{"compound": "orthorhombic ScIrPtGa", "space_group": "Pmmm, orthorhombic", "method": "r2SCAN meta-GGA", "mean atomic volume [A^3/atom]": 15}